r2SCAN+rVV10 predicts that Cu3AsP (space group R-3m, no. 166) has a unit-cell volume (hexagonal axes) of 868.8 Å³ and a number of atoms in the cell of 60. DFT (PBE) gives zinc monoarsenide (space group Pbca, no. 61) a unit-cell volume of 320.9 Å³, a number of atoms in the cell of 16 and a volume per atom of 20.06 Å³.